* Nb4 S3 Se3 (space group #6), 1/1 superlattice: r²SCAN (remark: doubtful: the cell's symmetry or starting geometry may have kept it from a lower structure) average distance from S to its 3 nearest neighbors 2.509 Å